DFT results

r2SCAN+rVV10 predicts that monoclinic C10H12Cl2N2Si in C2/c, No. 15 has an average Bader volume of N of 12.4 Å³, an average Bader volume of H of 6.8 Å³, an average Bader volume of Si of 4.0 Å³, an average Bader volume of C of 11.0 Å³ and an average Bader volume of Cl of 32.2 Å³.
r2SCAN meta-GGA predicts that Ba3O2F in Immm has an average Bader volume of Ba of 26.3 Å³, an average Bader volume of O of 16.7 Å³ and an average Bader volume of F of 14.7 Å³.
r2SCAN meta-GGA predicts that rhombohedral ZnCu2Ba in R-3m, No. 166 has an average Bader volume of Ba of 30.6 Å³, an average Bader volume of Cu of 19.4 Å³ and an average Bader volume of Zn of 19.8 Å³.
r2SCAN meta-GGA predicts that Pd3Pt4In in C2/m has an average Bader volume of Pd of 14.5 Å³, an average Bader volume of Pt of 17.1 Å³ and an average Bader volume of In of 13.0 Å³.
r2SCAN meta-GGA predicts that cubic Fe4YAs12 in Im-3, No. 204 has an average Bader volume of Y of 15.0 Å³, an average Bader volume of Fe of 11.1 Å³ and an average Bader volume of As of 18.7 Å³.
r2SCAN+rVV10 predicts that H6TeO6 in P21/c has an average Bader volume of H of 1.5 Å³, an average Bader volume of Te of 8.4 Å³ and an average Bader volume of O of 16.5 Å³.
r2SCAN+U gives CrSnF4 in C2/c an average Bader volume of Cr of 10.9 Å³, an average Bader volume of Sn of 21.3 Å³ and an average Bader volume of F of 13.6 Å³.
r2SCAN+rVV10 predicts that cubic AgRb2AsCl6 in Fm-3m, No. 225 has an average Bader volume of Rb of 28.9 Å³, an average Bader volume of Ag of 17.5 Å³, an average Bader volume of As of 13.8 Å³ and an average Bader volume of Cl of 29.9 Å³.
r2SCAN+U gives Mo2O2(PO4)(P2O7) in P-1 an average Bader volume of Mo of 9.3 Å³, an average Bader volume of P of 2.8 Å³ and an average Bader volume of O of 16.2 Å³.
r2SCAN meta-GGA predicts that orthorhombic Zn2CuCa3 in Pnma, No. 62 has an average Bader volume of Ca of 17.0 Å³, an average Bader volume of Cu of 26.8 Å³ and an average Bader volume of Zn of 38.3 Å³.
r2SCAN meta-GGA gives tetragonal RhCa2O4 in I4_1/acd, No. 142 an average Bader volume of Ca of 11.9 Å³, an average Bader volume of Rh of 10.4 Å³ and an average Bader volume of O of 13.1 Å³.
r2SCAN meta-GGA gives tetragonal InBa2Ge2 in P4/mbm, No. 127 an average Bader volume of Ba of 28.8 Å³, an average Bader volume of In of 35.4 Å³ and an average Bader volume of Ge of 31.1 Å³.